Simulation summary

When Li5IrO4 (C2/m) is calculated with r2SCAN shifted to the HSE06 gap, the computed onset energy in excess of the band gap E$_{g}$ is 0.23 eV, the direct absorption onset at α = 10 μm⁻¹ is 1.90 eV, the direct absorption coefficient at 589 nm is 4.8 per μm and the ideal solar cell efficiency for a 0.5 μm thick absorber with direct absorption only is 16.9 %. We ran r2SCAN shifted to the HSE06 gap on Nowotny chimney-ladder Tc$_{4}$Si$_{7}$ and found that its computed onset energy in excess of the band gap E$_{g}$ is 0.13 eV, its direct absorption onset at α = 10 μm⁻¹ is 2.12 eV, its direct absorption coefficient at 589 nm is 8.4 per μm and its ideal solar cell efficiency for a 0.5 μm thick absorber with direct absorption only is 23.6 %. We ran r2SCAN shifted to the HSE06 gap on ZrInCoSe$_{3}$ (Cmcm) and found that its computed onset energy in excess of the band gap E$_{g}$ is 0.22 eV, its direct absorption onset at α = 10 μm⁻¹ is 1.49 eV, its direct absorption coefficient at 589 nm is 31 per μm and its ideal solar cell efficiency for a 0.5 μm thick absorber with direct absorption only is 20.3 %. We ran r2SCAN shifted to the HSE06 gap on MgCa$_{2}$AsP (Cmc2$_{1}$) and found that its computed onset energy in excess of the band gap E$_{g}$ is 0.22 eV, its direct absorption onset at α = 10 μm⁻¹ is 3.00 eV, its direct absorption coefficient at 589 nm is 0.00 per μm and its ideal solar cell efficiency for a 0.5 μm thick absorber with direct absorption only is 14.4 %. We ran r2SCAN+U+rVV10 shifted to the HSE06 gap on NaNiCl4 (P-1, No. 2) and found that its computed onset energy in excess of the band gap E$_{g}$ is 0.00 eV, its direct absorption onset at α = 10 μm⁻¹ is 1.53 eV and its ideal solar cell efficiency for a 0.5 μm thick absorber with direct absorption only is 33.2 %. We ran r2SCAN+rVV10 shifted to the HSE06 gap on As2Se2S (P-1) and found that its computed onset energy in excess of the band gap E$_{g}$ is 0.14 eV, its direct absorption onset at α = 10 μm⁻¹ is 2.63 eV, its direct absorption coefficient at 589 nm is 6.6 per μm and its ideal solar cell efficiency for a 0.5 μm thick absorber with direct absorption only is 28.5 %. When indium antimonate (P2$_{1}$/c) is calculated with r2SCAN shifted to the HSE06 gap, the computed onset energy in excess of the band gap E$_{g}$ is 0.61 eV, the direct absorption onset at α = 10 μm⁻¹ is 4.65 eV, the direct absorption coefficient at 589 nm is 0.00 per μm and the ideal solar cell efficiency for a 0.5 μm thick absorber with direct absorption only is 1.7 %. We ran r2SCAN shifted to the HSE06 gap+SOC on BiCa$_{2}$ (I4/mmm) and found that its computed onset energy in excess of the band gap E$_{g}$ is 0.25 eV, its direct absorption onset at α = 10 μm⁻¹ is 1.70 eV, its direct absorption coefficient at 589 nm is 24 per μm and its ideal solar cell efficiency for a 0.5 μm thick absorber with direct absorption only is 10.8 %. When Ba$_{2}$SiSe$_{5}$ (Cm) is calculated with r2SCAN+rVV10 shifted to the HSE06 gap, the computed onset energy in excess of the band gap E$_{g}$ is 0.38 eV, the direct absorption onset at α = 10 μm⁻¹ is 3.48 eV, the direct absorption coefficient at 589 nm is 0.88 per μm and the ideal solar cell efficiency for a 0.5 μm thick absorber with direct absorption only is 18.1 %. When TlKTeSe$_{4}$ (Cm) is calculated with r2SCAN+rVV10 shifted to the HSE06 gap, the computed onset energy in excess of the band gap E$_{g}$ is 0.28 eV, the direct absorption onset at α = 10 μm⁻¹ is 1.69 eV, the direct absorption coefficient at 589 nm is 14 per μm and the ideal solar cell efficiency for a 0.5 μm thick absorber with direct absorption only is 24.4 %. We ran r2SCAN+rVV10 shifted to the HSE06 gap on Ba$_{2}$As$_{3}$ (P2$_{1}$/c) and found that its computed onset energy in excess of the band gap E$_{g}$ is 0.24 eV, its direct absorption onset at α = 10 μm⁻¹ is 1.61 eV, its direct absorption coefficient at 589 nm is 22 per μm and its ideal solar cell efficiency for a 0.5 μm thick absorber with direct absorption only is 26.2 %. We ran r2SCAN+rVV10 shifted to the HSE06 gap on C$_{5}$H$_{5}$N$_{5}$O$_{5}$ (C2/c) and found that its computed onset energy in excess of the band gap E$_{g}$ is 0.07 eV, its direct absorption coefficient at 589 nm is 0.00 per μm and its ideal solar cell efficiency for a 0.5 μm thick absorber with direct absorption only is 15.3 %. When TmRbGeTe$_{3}$ (P2$_{1}$/m) is calculated with r2SCAN+rVV10 shifted to the HSE06 gap (remark: 4f levels left out), the computed onset energy in excess of the band gap E$_{g}$ is 0.20 eV, the direct absorption onset at α = 10 μm⁻¹ is 1.83 eV, the direct absorption coefficient at 589 nm is 16 per μm and the ideal solar cell efficiency for a 0.5 μm thick absorber with direct absorption only is 25.7 %. We ran r2SCAN+rVV10 shifted to the HSE06 gap on Pb$_{2}$K$_{3}$Cl$_{8}$ (P-1) and found that its computed onset energy in excess of the band gap E$_{g}$ is 0.10 eV, its direct absorption coefficient at 589 nm is 0.45 per μm and its ideal solar cell efficiency for a 0.5 μm thick absorber with direct absorption only is 10.9 %. When KGaH2 (Pnma) is calculated with r2SCAN shifted to the HSE06 gap, the computed onset energy in excess of the band gap E$_{g}$ is 0.06 eV, the direct absorption onset at α = 10 μm⁻¹ is 2.39 eV, the direct absorption coefficient at 589 nm is 0.00 per μm and the ideal solar cell efficiency for a 0.5 μm thick absorber with direct absorption only is 14.7 %. We ran r2SCAN+rVV10 shifted to the HSE06 gap on C$_{4}$H$_{4}$CuN$_{2}$O$_{4}$Re (P2$_{1}$/c) and found that its computed onset energy in excess of the band gap E$_{g}$ is 0.18 eV, its direct absorption onset at α = 10 μm⁻¹ is 2.75 eV, its direct absorption coefficient at 589 nm is 0.00 per μm and its ideal solar cell efficiency for a 0.5 μm thick absorber with direct absorption only is 12.7 %.